Calculated properties

Formula; Space group; Theory; Remark; Result
Sc4InAlN6; C2/m; r2SCAN; -; "unit cell volume (24 atoms) 266.2 Å³; volume per atom 11.09 Å³"
monoclinic InK3Pu2S6; C2/m; r2SCAN+rVV10; -; unit cell volume (Z = 2) 621.6 Å³
tetragonal AsIrSr; I41md; r2SCAN; -; "volume of the conventional unit cell (12 atoms) 271.9 Å³; volume per atom 22.66 Å³"
tetragonal Mg2O4Sc; I4/mmm; PBEsol; -; "volume of the conventional unit cell 170.8 Å³; number of formula units Z 2; volume per atom 12.20 Å³"
hexagonal Hf3N; P6322; r2SCAN; -; volume of the conventional unit cell (Z = 2) 139.0 Å³
tetragonal FeNiVZn3; I4/mmm; r2SCAN; doubtful; "unit-cell volume 306.4 Å³; number of formula units Z 4"
Ti2CSi; Pmc21; HSE06; -; "unit-cell volume 93.05 Å³; number of formula units Z 2; volume per atom 11.63 Å³"
rhombohedral Sb; R-3m; LDA; -; "cell volume V (hexagonal axes) 176.4 Å³; number of atoms in the cell 6"